Simulation summary

MgCoPtIn (P4/mmm) was studied in vdW-DF-cx (remark: doubtful: it includes the strain energy of another functional's geometry), where its formation energy from the elements equals -0.2 eV/atom.
Within GGA-PBEsol, KLu2NbO6 (R3) (remark: doubtful) is found to have an electron band mass of 3.36 m0.
Hf4NiB (C2/m) was studied in r²SCAN, where its mass per unit volume equals 12.61 g/cc, its energy above the convex hull of competing phases equals 59 meV/atom, its cohesive energy equals 6.42 eV/atom and its DOS at the Fermi level equals 0.70 per eV per atom.
Li8Pr7Ge10 (Cmmm) was studied in r²SCAN, where its 5d-projected electron count per Pr site in the occupied bands equals 2.2, its occupied Pr 5d band centre relative to E_F equals -1.93 eV, its 4s-projected electron count per Ge site in the occupied bands equals 1.4, its occupied Ge 4s band centre relative to E_F equals -8.05 eV, its 4p-projected electron count per Ge site in the occupied bands equals 3.2 and its occupied Ge 4p band centre relative to E_F equals -1.91 eV.
Within r²SCAN, CoNi2 (C2/m) is found to have a shortest Co–Co bond length of 2.43 Å, a first-neighbor distance r(Co–Ni) of 2.43 Å and a shortest Ni–Ni bond length of 2.43 Å.
MgHgSi2As4 (I-4) was studied in r²SCAN, where its high-frequency edge of the phonon DOS equals 411 cm⁻¹, its frequency of the highest longitudinal optical (LO) mode at the Γ point equals 403 cm⁻¹, its average phonon frequency equals 207 cm⁻¹, its equivalent Debye temperature for the first phonon frequency moment equals 398 K, its largest gap in the vibrational density of states (VDOS) equals 54 cm⁻¹ and its E_ZPE equals 38.5 meV/atom.
Fm-3m CaO(100) on P42/mnm TiO2(100), fit 2 was studied in r²SCAN+rVV10 with HSE06 band edges, where its valence band offset of the film with respect to the substrate equals 2.22 eV and its conduction band offset of the film with respect to the substrate equals 4.16 eV.
Ti3SnN (Cmcm) was studied in GGA-PBEsol, where its calculated band-gap energy equals 0.0 eV.
Pd(001)/GaN(0001) interface with Te on the N site (sheet concentration of 1.42×10¹⁴ atoms/cm²) was studied in HSE (remark: a coarse k-mesh; an idealized interface; the same calculation in r2SCAN failed its lab check on Si and Ge), where its ΔΦ_Bn (doped − undoped) equals -0.27 eV.
TaV2PtN (P4/mmm) was studied in r²SCAN, where its EFG V_zz (Ta) equals -28.7 ×10²¹ V/m², its η_Q(Ta) equals 0.11, its size of the Ta NMR quadrupolar coupling C_Q equals 2198 MHz, its highest pure quadrupole resonance frequency of tantalum equals 470 MHz, its EFG V_zz (V) equals -5.37 ×10²¹ V/m² and its η_Q(V) equals 0.56.
Y3Ag3Ge2Si (P-62m) was studied in r²SCAN (remark: metallic, and in good metals electrons carry most of the heat), where its Pugh's ratio B/G equals 1.57, its longitudinal sound velocity equals 4.97 km/s, its shear sound velocity equals 2.92 km/s, its mean acoustic wave velocity equals 3.23 km/s, its Debye temperature T_D equals 352 K and its minimum phonon thermal conductivity equals 0.81 W/(m K).
Substitutional nitrogen on the sulfur site in La3CuGeS7 (P6_3) (6c (0.11, 0.59, 0.73)) was studied in DD-RSH-CAM (remark: further charges may be stable), where its transition level ε(0/1−) measured from the VBM equals 1.29 eV and its transition level ε(0/1−) measured down from the CBM equals 1.77 eV.